- trigonal Ge2SbPTe5 (P3m1, no. 156): DFT (LDA) unit cell volume (9 atoms) 235.8 Å³, volume per atom 26.20 Å³
- CdTe (Pnma): DFT (r2SCAN) volume of the unit cell (8 atoms) 279.2 Å³